Computed values

crystal	space group	case	theory	result	experimental value
In on Si(001)	-	-	r²SCAN with HSE06 band edges	Ec − EF at the interface 0.641 eV; EF − Ev at the interface 0.478 eV	In on Si: Schottky barrier for electrons = 0.66 eV (n-type Si, electrochemically deposited polycrystalline metal, I-V)
MgSc2S	R3m	-	r²SCAN	E_form -1.00 eV per atom	-
NiC6N2H4Br2	Pmc21	(100) surface, ending in half a plane of Br over NiC6N2H4, from the bulk band edges	HSE06	CBM depth below vacuum 4.34 eV	-
GaBe2CuSe4	I-42m	-	HSE06	net spin moment 0.00 μB/atom	-